First-principles data

| compound | symmetry | method | unit cell volume [Å³] | number of atoms in the cell |
|---|---|---|---|---|
| MgCdSe2 | P-3m1 | LDA | 253.6 | 12 |